Computed values

- B₄CrTb (No. 55): r²SCAN shear modulus 211 GPa, Young's modulus 472 GPa, Poisson ratio 0.12, density 7.11 g/cm³, hydrostatic bulk modulus 204 GPa, universal anisotropy index 0.07